Calculated properties

BeZn3O4 [Pmn21]
functional: DFT (r2SCAN)
temperature coefficient of the valence band edge at 300 K (fixed lattice): 0.20 meV/K
zero-point renormalization of the valence band maximum at fixed lattice parameters: 201 meV
VBM renormalization at 300 K without thermal expansion: 230 meV

zinc-blende MgSe
functional: DFT (r2SCAN)
temperature coefficient of the valence band edge at 300 K (fixed lattice): 0.56 meV/K
zero-point renormalization of the valence band maximum at fixed lattice parameters: 112 meV
VBM renormalization at 300 K without thermal expansion: 232 meV

Y3ScO6 [R-3]
functional: DFT (r2SCAN)
temperature coefficient of the valence band edge at 300 K (fixed lattice): 0.34 meV/K
zero-point renormalization of the valence band maximum at fixed lattice parameters: 305 meV
VBM renormalization at 300 K without thermal expansion: 357 meV

ZnO2 [Pa-3]
functional: DFT (r2SCAN)
temperature coefficient of the conduction band edge at 300 K (fixed lattice): -0.68 meV/K
zero-point renormalization of the conduction band minimum at fixed lattice parameters: -749 meV
conduction band edge shift at 300 K (fixed lattice): -840 meV

Be2MgSe3 [Cc]
functional: DFT (r2SCAN)
temperature coefficient of the valence band edge at 300 K (fixed lattice): 0.28 meV/K
zero-point renormalization of the valence band maximum at fixed lattice parameters: 91 meV
VBM renormalization at 300 K without thermal expansion: 142 meV

NbCu3Se2S2 [Cmm2]
functional: DFT (r2SCAN)
temperature coefficient of the valence band edge at 300 K (fixed lattice): 0.08 meV/K
zero-point renormalization of the valence band maximum at fixed lattice parameters: 12 meV
VBM renormalization at 300 K without thermal expansion: 29 meV

orthorhombic Ca3AsN
functional: DFT (r2SCAN)
temperature coefficient of the valence band edge at 300 K (fixed lattice): -0.01 meV/K
zero-point renormalization of the valence band maximum at fixed lattice parameters: 41 meV
VBM renormalization at 300 K without thermal expansion: 33 meV

δ-SrSiO3
functional: DFT (r2SCAN)
temperature coefficient of the valence band edge at 300 K (fixed lattice): 0.84 meV/K
zero-point renormalization of the valence band maximum at fixed lattice parameters: 459 meV
VBM renormalization at 300 K without thermal expansion: 619 meV

half-Heusler CoTiSb [F-43m]
functional: DFT (r2SCAN)
temperature coefficient of the valence band edge at 300 K (fixed lattice): 0.17 meV/K
zero-point renormalization of the valence band maximum at fixed lattice parameters: 36 meV
VBM renormalization at 300 K without thermal expansion: 66 meV

CdAg2GeS4 [Pmn21]
functional: DFT (r2SCAN)
temperature coefficient of the conduction band edge at 300 K (fixed lattice): -0.12 meV/K
zero-point renormalization of the conduction band minimum at fixed lattice parameters: -39 meV
conduction band edge shift at 300 K (fixed lattice): -60 meV

CdAlAsSe [R3m]
functional: DFT (r2SCAN)
temperature coefficient of the conduction band edge at 300 K (fixed lattice): -0.19 meV/K
zero-point renormalization of the conduction band minimum at fixed lattice parameters: -24 meV
conduction band edge shift at 300 K (fixed lattice): -69 meV